We ran r2SCAN+rVV10 on rhombohedral Sr₂NAt in No. 166 and found that its energy above hull is 0.0 meV/atom, its density is 5.99 g/cm³ and its formation energy with spin-orbit coupling is -1.159 eV/atom.
When rhombohedral FrRb₂Au₃Sb₂ in No. 166 is calculated with DFT-HSE06, the computed least direct gap is 1.59 eV, the computed band gap with spin-orbit coupling is 1.41 eV and the computed least direct gap with spin-orbit coupling is 1.57 eV.
We ran r2SCAN with HSE06 band edges on YH2 on α-Ga2O3(11-20) (remark: this method failed its lab check) and found that its electron barrier is 0.01 eV and its hole barrier is 4.61 eV.
When Pb2Cd2S3Te in Pm is calculated with DFT-r2SCAN, the lowest optical phonon at the zone centre (negative if imaginary) is 23.08 cm⁻¹, the mean electronic relative permittivity is 7.814 and the long-wavelength refractive index (mean over directions) is 2.795.
When BaAgAuS2 in Cmme is calculated with DFT-r2SCAN, the electron density of states mass is 0.74 m_e, the effective density of conduction states at 300 K is 1.6e+19 per cm³, the distance to the next conduction band is 0.79 eV, the hole mass is 0.41 m_e, the hole density of states mass is 0.52 m_e and the effective density of valence states at 300 K is 9.3e+18 per cm³.
When monoclinic Cu₁₅Mg₈NiO₃₂ in No. 12 is calculated with r2SCAN+U, the volume is 11.0 Å³/atom.
We ran PET-OMat-S (machine-learned potential) on monoclinic C₄H₁₄I₂CoN₂O₆ in No. 14 and found that its lowest optical phonon at the zone centre (negative if imaginary) is 26.49 cm⁻¹.
We ran DFT-HSE06 on monoclinic Sr₆Bi₂Se₃ in No. 12 and found that its computed band gap is 0.39 eV.
We ran BLYP on cubic MoNi₃ in No. 223 (remark: doubtful: it includes the strain energy of another functional's geometry) and found that its energy relative to the I4/mmm structure is 6.82 meV/atom.
When monoclinic Ba₂Pd₆GaSi in No. 12 is calculated with DFT-r2SCAN, the interband ε2 (3 eV) is 10 and the interband ε2 (5 eV) is 4.5.
When hexagonal CaTa₃S₆ in No. 193 is calculated with DFT-r2SCAN, the field gradient Vzz (Ca) is -2.80 ×10²¹ V/m², the field gradient's asymmetry (Ca) is 0.00, the quadrupole coupling size (Ca) is 2.76 MHz, the highest NQR line (Ca) is 0.591 MHz, the field gradient Vzz (S) is -2.00 ×10²¹ V/m² and the field gradient's asymmetry (S) is 0.42.
We ran DFT-PBEsol on monoclinic MgCd₂Sc₆Pb₃ in No. 12 and found that its bulk modulus is 68 GPa.
When orthorhombic InGa₃SbAs₃ in No. 38 (under 2 GPa pressure) is calculated with SevenNet-l3i5 (machine-learned potential), the lowest optical phonon at the zone centre (negative if imaginary) is 50.58 cm⁻¹.
When cubic Mn₃InC in No. 221 is calculated with DFT-r2SCAN, the states at the Fermi level per eV per atom of its element (Mn 3d) is 0.57, the states at the Fermi level per eV per atom of its element (In 5s) is 0.030, the states at the Fermi level per eV per atom of its element (In 5p) is 0.20 and the states at the Fermi level per eV per atom of its element (C 2p) is 0.17.
We ran DFT-HSE06 on trigonal Tl₃Y(PO₄)₂ in No. 164 and found that its computed band gap is 4.59 eV.
We ran DFT-r2SCAN on monoclinic K₂Cd₂O₃ in No. 14 (300 K) and found that its median free path (heat carriers) is 1.3 nm, its median speed (heat carriers) is 1.6 km/s and its median lifetime (heat carriers) is 0.95 ps.
When orthorhombic Ba₂Pd₂Ge in No. 43 is calculated with DFT-r2SCAN, the resistivity times mean free path along worst axis is 539 ×10⁻¹⁶ Ω m².
When cubic Nd₆Mg₂₃C in No. 225 is calculated with DFT-r2SCAN (remark: 4f levels left out), the computed band gap is 0.00 eV.
We ran DFT-r2SCAN on monoclinic CoRh₂Pt₈ in No. 12 and found that its net magnetic moment is 0.58 μB/atom.
When triclinic C₁₂H₁₆Cl₂AuN₄O₂ in No. 2 (under 2 GPa pressure) is calculated with optB88-vdW, the computed band gap is 0.00 eV.
We ran DFT-r2SCAN on monoclinic Pt₂Au₂Zn₃ in No. 12 and found that its states at the Fermi level per eV per atom of its element (Pt 5d) is 0.20, its states at the Fermi level per eV per atom of its element (Au 5d) is 0.051 and its states at the Fermi level per eV per atom of its element (Zn 3d) is 0.007.
We ran DFT-PBEsol on tetragonal Zr₄RuRh in No. 123 and found that its volume is 18.6 Å³/atom.
We ran r2SCAN+rVV10 on InSnCl3 in R-3 and found that its hole mass (in the ab plane) is 8.0 m_e and its hole mass (along c) is 9.3 m_e.
When the Zr_{Sc} defect in trigonal Y₂ScN₃ in No. 164 is calculated with DFT-HSE06 (remark: further charges may be stable), the transition level above valence band (+1/0) is 0.99 eV and the transition level below conduction band (+1/0) is 0.00 eV.
When trigonal In₂TiF₆ in No. 164 is calculated with r2SCAN+U, the volume is 16.1 Å³/atom.
When trigonal HfV₃Cd₂C₂ in No. 156 is calculated with MS1 (remark: doubtful: it includes the strain energy of another functional's geometry), the formation energy is -0.33 eV/atom.
When p-type transport in triclinic TlC₄O₂F₂ in No. 2 is calculated with r2SCAN with spin–orbit coupling, the highest power factor over relaxation time (300 K) is 11 ×10¹⁰ W/(m K² s) and the highest power factor over relaxation time (900 K) is 19 ×10¹⁰ W/(m K² s).
When the neutral Liᵢ defect in rhombohedral TlFeF₆ in No. 148 (supercell size: 32 atoms) is calculated with DFT-PBEsol, the net spin moment of the cell is 19.05 μB and the largest spin moment on one atom is 3.781 μB.
When Cs3Ge2Cl7 in I4/mmm is calculated with r2SCAN+rVV10, the electron density of states mass is 0.94 m_e, the effective density of conduction states at 300 K is 2.3e+19 per cm³, the distance to the next conduction band is 0.00 eV, the hole mass is 0.19 m_e, the hole density of states mass is 0.52 m_e and the effective density of valence states at 300 K is 9.5e+18 per cm³.
We ran DFT-r2SCAN on orthorhombic Zr₅Sb₃(010) in No. 62 (top layer Sb, then Zr) and found that its surface energy is 1.02 J/m2.
We ran GAM on the neutral Cuᵢ defect in orthorhombic FeAs₂O in No. 26 (32-atom supercell, referenced to the pure elements) (remark: doubtful: it includes the strain energy of another functional's geometry) and found that its formation energy is 1.46 eV.
When monoclinic CaLa₂YSe₄ in No. 10 is calculated with r2SCAN+rVV10, the interband ε2 (3 eV) is 1.1 and the interband ε2 (5 eV) is 6.9.